Pt3Pd (I4/mmm); AM05; unit cell volume (8 atoms): 118.0 Å³; volume per atom: 14.75 Å³
CoFe3(PO4)4 (Pm); r2SCAN+U; unit cell volume (24 atoms): 273.4 Å³
Na3VS4 (I-43m); DFT (PBE); unit cell volume (16 atoms): 356.5 Å³; volume per atom: 22.28 Å³
BaMnTeO6 (Imma); r2SCAN+U; unit cell volume (Z = 4): 483.5 Å³
Hg2Ta3S6 (Amm2); r2SCAN+rVV10; unit cell volume (22 atoms): 505.6 Å³; volume per atom: 22.98 Å³
TaVO4 (Cmmm); DFT (PBEsol); unit cell volume (Z = 2): 130.8 Å³
CdGeSb2Se5 (P3m1); rev-vdW-DF2; unit cell volume (Z = 1): 227.6 Å³; volume per atom: 25.28 Å³
ordered Sb2Se0.5Te2.5 (Cm); DFT (PBEsol); unit cell volume: 613.2 Å³; number of atoms in the cell: 20
CsCl-type ScAl; vdW-DF2; unit cell volume (Z = 1): 39.52 Å³
SrCo2As2 (I4/mmm); DFT (PBEsol); unit cell volume: 175.7 Å³; number of atoms in the cell: 10
Mo3Sb (Pm-3n); PET-OMat-S (machine-learned potential); unit cell volume (Z = 2): 133.2 Å³; volume per atom: 16.65 Å³
lithium orthothiophosphate (P-43m); DFT (r2SCAN); unit cell volume (Z = 1): 156.5 Å³; volume per atom: 19.56 Å³
hexagonal molybdenum phosphide; DFT (r2SCAN); unit cell volume (Z = 1): 28.84 Å³
YSc4N5 (R-3m); PET-OMat-S (machine-learned potential); unit cell volume (hexagonal axes, Z = 3): 364.6 Å³
SrGa2S2Se2 (Cccm); r2SCAN+D4; unit cell volume (28 atoms): 702.8 Å³; volume per atom: 25.10 Å³
RuSi2 (Cmce); DFT (r2SCAN); unit cell volume: 668.6 Å³; number of atoms in the cell: 48; volume per atom: 13.93 Å³
Li2NiOF2 (P4/nmm); r2SCAN+rVV10; unit cell volume: 100.8 Å³; number of atoms in the cell: 12; volume per atom: 8.400 Å³
Ti3Ir2NiGa2Si (Amm2); hybrid DFT (HSE06); unit cell volume: 255.3 Å³; number of formula units Z: 2
Cs2AuBiBr6 (P4/mmm); MACE-MPA-0 (machine-learned potential); unit cell volume (10 atoms): 399.1 Å³
hcp elemental silver; DFT (PBEsol); unit cell volume: 33.23 Å³; number of atoms in the cell: 2; volume per atom: 16.62 Å³
NbSb (P2_13); DFT (PBEsol); unit cell volume: 156.7 Å³; number of formula units Z: 4
vanadium mononitride (I4_1md); r2SCAN+rVV10; unit cell volume: 67.45 Å³; number of formula units Z: 4
CrAu3 (I4/mmm); SevenNet-l3i5 (machine-learned potential); unit cell volume (Z = 4): 279.7 Å³; volume per atom: 17.48 Å³
La2RuInO6 (Fm-3m); DFT-LDA; unit cell volume (Z = 4): 506.9 Å³; volume per atom: 12.67 Å³
USbTe (P4/nmm); r2SCAN+rVV10; unit cell volume (6 atoms): 172.9 Å³
SrCrZr7O16 (P1); r2SCAN0; unit cell volume: 313.0 Å³; number of atoms in the cell: 25; volume per atom: 12.52 Å³
Mg3La3PdIn2 (P-62m); DFT (r2SCAN); unit cell volume (9 atoms): 245.7 Å³; volume per atom: 27.30 Å³
MgMn2Ti2O8 (P-1); DFT (PBE); unit cell volume (Z = 1): 157.7 Å³
In4AsP3 (I-42m); r2SCAN+rVV10; unit cell volume: 417.8 Å³; number of formula units Z: 2
V3PtN (C2/m); DFT (r2SCAN); unit cell volume (20 atoms): 238.8 Å³; volume per atom: 11.94 Å³
ScBiO3 (R3c); DFT (r2SCAN); unit cell volume (hexagonal axes, Z = 6): 414.2 Å³; volume per atom: 13.81 Å³
SrMgO2 (Pnma); DFT (PBEsol); unit cell volume: 210.0 Å³; number of formula units Z: 4; volume per atom: 13.13 Å³